DFT results

Formula, Symmetry, System, Method, Remark, Result
TiGeO4, "P21/c, no. 14", antimony on the germanium site, DFT-HSE06, further charges may be stable, charge-state transition level (+1/0) referenced to the VBM 3.04 eV; charge-state transition level (+1/0) under the CBM 0.19 eV
C10H10Cl4N6Zn, Cmc21, -, r²SCAN+rVV10, -, cell volume per atom 12.7 A^3/atom
C2H8N2O7V2Zn2, P21, -, r²SCAN+U+rVV10, -, hole effective mass along [010] 6.4 m₀; valence-band hole effective mass at an angle of 10° to a 11 m₀; hole effective mass at 10° from the normal to the ab plane 35 m₀
Al3Cu3Ni2, "P-1, no. 2", -, DFT-r2SCAN, -, DOS(E_F) 0.31 per eV per atom
wurtzite CdS, P63mc, Cd vacancy, r²SCAN+rVV10 with HSE06 band edges, -, unpaired-spin count for q = +2 0.00; unpaired-spin count for q = 0 0.00; unpaired-spin count for q = -1 1; unpaired-spin count for q = -2 0.00
cubic double perovskite NbAlSr2O6, -, at 600 kelvin, DFT-r2SCAN, -, ρc_v 3.25 MJ/(m³ K)
Zn2SiO4-II, -, "lead on the zinc site, site fraction 1/8", DFT-r2SCAN, -, substitution energy 1.83 eV
KSbTe2, "R-3m, no. 166", -, r²SCAN+rVV10, -, magnetic moment per atom 0.00 μ_B/atom
AgInTe2, Pna21, -, r²SCAN+SOC, "The undoped crystal's own electrons and holes change the coefficient by 10 μV/K or more up to 10¹⁸ per cm³ at 600 K and up to 10¹⁹ at 900 K, and the second set's often at heavier doping and lower temperature too. Those values, of which some even have their sign reversed, hang on the gap, and on giving electrons and holes the same relaxation time. r2SCAN usually makes a gap too narrow. HSE06 gives these bands a gap of 0.85 eV", thermoelectric power of the undoped crystal parallel to the c axis at room temperature -729 μV K⁻¹; thermoelectric power of the undoped crystal parallel to the c axis at 600 K -354 μV K⁻¹; thermoelectric power of the undoped crystal parallel to the c axis at 900 K -233 μV K⁻¹
Ga2ZnY2, "C2/m, no. 12", -, DFT-r2SCAN, -, magnetization 0.060 T; Fermi-level spin polarization 28 %
AuLi2Ge, "F-43m, no. 216", -, DFT-r2SCAN, -, real part of the dielectric function at 633 nm -6.7; imaginary part of the relative permittivity at 633 nm 2.5
ZrTe5, "Cmcm, no. 63", -, HSE06+SOC, -, intrinsic carrier density at room temperature 1.1e+18 per cm³; intrinsic carrier density at 600 K 1e+19 per cm³; intrinsic carrier density at 900 K 3.4e+19 per cm³
TaLuN2O, "Pmc21, no. 26", constrained to the LaTaN2O lattice, DFT-HSE06, -, theoretical band gap 2.45 eV
Sb4Te3, "R-3m, no. 166", single copper impurity atom, r²SCAN+rVV10, it replaces Sb, enthalpy of solution at saturation 0.14 eV; ΔV on adding the solute -16.5 Å³ per solute atom
emplectite (CuBiS2), -, -, r²SCAN and r²SCAN+rVV10, -, static dielectric constant 24.0
TlAgBa4I2, "P2/m, no. 10", -, r²SCAN+rVV10, -, ⟨V_Bader⟩(Ba) 32.8 Å^3; ⟨V_Bader⟩(Ag) 48.7 Å^3; ⟨V_Bader⟩(Tl) 59.7 Å^3; ⟨V_Bader⟩(I) 54.7 Å^3
Ni2YP2, "P4/nmm, no. 129", -, DFT-r2SCAN, -, real part of the dielectric function at 633 nm 3.7; imaginary part of the relative permittivity at 633 nm 17
IrHg2Li2O6, "C2/m, no. 12", -, DFT-r2SCAN, -, cell volume per atom 12.7 A^3/atom
Sn3Ti2, "Cmce, no. 64", -, DFT-r2SCAN, -, elastic modulus c11 154 GPa; elastic modulus c12 56.4 GPa; elastic modulus c13 59.7 GPa; elastic modulus c22 180 GPa; elastic modulus c23 53.4 GPa; elastic modulus c33 188 GPa
Tb3SiBr3, I4132, -, r²SCAN+rVV10, -, ⟨V_Bader⟩(Tb) 18.5 Å^3; ⟨V_Bader⟩(Si) 31.2 Å^3; ⟨V_Bader⟩(Br) 34.3 Å^3
Al2Au3PdMg4, "C2, no. 5", -, DFT-r2SCAN, "doubtful: the k-mesh, or the interpolation on it, may be too coarse", maximum zone-centre vibrational frequency of the computational cell 364.9 cm^-1
NbTa2MoC4, "Pmmm, no. 47", -, DFT (LDA), doubtful: it includes the strain energy of another functional's geometry, formation energy from the elements -0.49 eV atom⁻¹
Rh3Co2, "P-3m1, no. 164", "double counting: fixed, bands: r2scan, kelvin: 600", "r²SCAN+DMFT at 600 K with a fixed double counting, paramagnetic", -, "theoretical paramagnetic-phase band gap from dynamical mean-field theory 0.0 eV; DMFT long-time local moment along one axis in the paramagnetic state, maximum over sites 0.73 μ_B; largest DMFT instantaneous local moment m_inst along the spin quantisation axis 1.63 μ_B"
Ni7Fe5, "C2/m, no. 12", (1 0 0)-oriented surface, DFT-r2SCAN, -, vacuum work function 4.61 eV
AgNaRbP, "P21/m, no. 11", -, r²SCAN+rVV10, -, shortest Ag–P bond length 2.45 Å; shortest Na–P bond length 2.88 Å; shortest Rb–P bond length 3.36 Å
InV4C2As, "P-6m2, no. 187", -, PET-OMat-S (machine-learned potential), -, C44 123.6 GPa; Hill-averaged Poisson ratio 0.229; longitudinal sound velocity v_l (polycrystalline) 6.670 km/s; isotropic aggregate V_S 3.955 km/s; θ_D from the mean sound velocity 558.2 K
Zn2Rh4HfMg, "P4/mmm, no. 123", "neutral hafnium on the rhodium site, supercell of 32 atoms", DFT-PBEsol, -, mean density of states in a window of roughly ±0.4 eV centred on E_F 0.342 states/eV per atom
Zn2Nb3N, "P4132, no. 213", -, DFT-r2SCAN, "metallic, and in good metals electrons carry most of the heat", B/G 1.68; v_l 6.64 km/s; speed of sound (transverse waves) 3.83 km/s; average elastic wave velocity v_m 4.25 km/s; Debye temperature 523 K; minimum lattice thermal conductivity κ_min 1.4 W m-1 K-1
KRb2As2, "C2/c, no. 15", -, r²SCAN+rVV10, -, formation energy from the elements -0.48 eV atom⁻¹
SrSbF5, "Pbcm, no. 57", -, DFT-r2SCAN, -, percent a-axis strain at 1% volumetric strain 0.34; Δb/b (%) per 1% ΔV/V 0.41; percent change in lattice parameter c per 1% change in volume 0.26
NaSr3Be3B3O9F4, "R3m, no. 160", -, DFT-r2SCAN, -, refractive index for light polarized perpendicular to the c axis 1.595; refractive index n_c (E ∥ c) 1.540
AlBN2, "P3m1, no. 156", applied [11-20]–[1-100] shear of +2.25%, DFT-HSE06, -, theoretical minimum direct band gap 6.425 eV